Simulation summary

| formula | symmetry | functional | result |
|---|---|---|---|
| tantalum niobium aluminum boride TaNb2AlB8 | P6/mmm, No. 191 | PET-OMAD-S (machine-learned potential) | unit cell volume 107.5 Å³; number of atoms in the cell 12 |
| titanium zinc indium oxide Ti4ZnInO2 | P-6m2, No. 187 | r²SCAN+D3(BJ)-ATM+SOC | conventional cell volume (Z = 1) 107.4 Å³ |